DFT results

At the MACE-MPA-0 (machine-learned potential) level, AlBSbAs (#6) shows a unit cell volume (16 atoms) of 334.8 Å³ and a volume per atom of 20.93 Å³.

At the MACE-MPA-0 (machine-learned potential) level, Ti2Co3NiAl10 (#38) shows a unit cell volume (32 atoms) of 441.2 Å³ and a volume per atom of 13.79 Å³.

At the PET-OMAD-S (machine-learned potential) level, Ca4PS2Cl (I4/mmm) shows a unit cell volume (16 atoms) of 368.1 Å³.

According to HSE, Ga3Al2P4Sb (R3m) has a unit cell volume (hexagonal axes) of 660.0 Å³, a number of atoms in the cell of 30 and a volume per atom of 22.00 Å³.

According to r²SCAN, Fe2P2O7 (#12) has a unit cell volume of 241.4 Å³ and a number of atoms in the cell of 22.

According to GGA-PBEsol, antifluorite Be2B has a unit cell volume (Z = 4) of 94.41 Å³.

According to SevenNet-l3i5 (machine-learned potential), cubic perovskite KNiF3 (#221) has a unit cell volume (5 atoms) of 67.63 Å³.

At the GGA-PBEsol level, TlInTe2 (I-4m2) shows a unit cell volume (8 atoms) of 270.7 Å³ and a volume per atom of 33.84 Å³.

According to GGA-PBEsol, La2Ce4CoSn2 (#38) has a unit cell volume (18 atoms) of 470.6 Å³ and a volume per atom of 26.14 Å³.

At the r²SCAN level, VFeCoNi (Pmmm) (remark: doubtful) shows a unit cell volume of 45.22 Å³, a number of formula units Z of 1 and a volume per atom of 11.31 Å³.

According to optB86b-vdW, TeSe5 (#3) has a unit cell volume of 159.0 Å³ and a number of formula units Z of 1.

At the GGA-PBEsol level, CaPt6B2 (#191) shows a unit cell volume (9 atoms) of 145.0 Å³ and a volume per atom of 16.11 Å³.

According to GGA-PBEsol, Ca2MgTe2S (#71) has a unit cell volume of 321.1 Å³ and a number of formula units Z of 2.

At the GGA-PBEsol level, ScPdCu (#107) shows a unit cell volume of 92.79 Å³, a number of atoms in the cell of 6 and a volume per atom of 15.47 Å³.

According to r²SCAN, Ru2ZrPb (#225) has a unit cell volume of 276.3 Å³ and a number of formula units Z of 4.

According to r²SCAN+U+rVV10, FeWBr3Cl3 (Pmma) has a unit cell volume (16 atoms) of 432.5 Å³.

According to r²SCAN, Ti2IrGe2 (#12) has a unit cell volume of 321.6 Å³ and a number of formula units Z of 4.

According to r²SCANh, KTlBr4 (#52) has a unit cell volume (24 atoms) of 884.2 Å³.

According to PET-MAD-S 1.6 (machine-learned potential), Cu3AuInSb (#160) has a unit cell volume (hexagonal axes, 18 atoms) of 305.0 Å³ and a volume per atom of 16.94 Å³.

According to r²SCAN+rVV10, RbDy2Ag3Te5 (#63) has a unit cell volume of 1321 Å³ and a number of formula units Z of 4.

According to r²SCAN, ScNiBN (#129) has a unit cell volume (8 atoms) of 80.24 Å³.

According to r²SCAN, ordered Al0.625Ga0.375P0.75Sb0.25 (#8) has a unit cell volume (32 atoms) of 716.8 Å³.

At the PET-MAD-S 1.6+D3(BJ) (machine-learned potential) level, ordered BiSbSe0.5S1.5Te (#6) shows a unit cell volume (10 atoms) of 283.0 Å³.

According to r²SCAN, Mg2PCl (#26) has a unit cell volume of 196.2 Å³ and a number of formula units Z of 2.

According to r²SCAN, spinel Zn2SnO4 has a unit cell volume of 644.6 Å³ and a number of formula units Z of 8.

At the HSEsol level, Na4Li5Cu5SiTe9 (#20) shows a unit cell volume of 2195 Å³, a number of formula units Z of 4 and a volume per atom of 22.86 Å³.

According to r²SCAN, NiSn (#194) has a unit cell volume (4 atoms) of 67.99 Å³.

According to GGA-PBE, InHF2 (#123) has a unit cell volume (Z = 1) of 67.11 Å³ and a volume per atom of 16.78 Å³.

According to r²SCAN, PbGeTe2 (#160) has a unit cell volume (hexagonal axes) of 375.5 Å³ and a number of atoms in the cell of 12.

According to r²SCAN, CuAu-I-type GaAs0.5Sb0.5 has a unit cell volume (4 atoms) of 102.9 Å³.

At the r²SCAN+rVV10 level, CoPt3Al4 (#146) shows a unit cell volume (hexagonal axes, 24 atoms) of 331.6 Å³.

According to EAM (force field), Zr5Cu3 (#123) (remark: doubtful: it relaxed to a cell whose proportions differ from the given one's by over 8%) has a unit cell volume of 143.0 Å³ and a number of atoms in the cell of 8.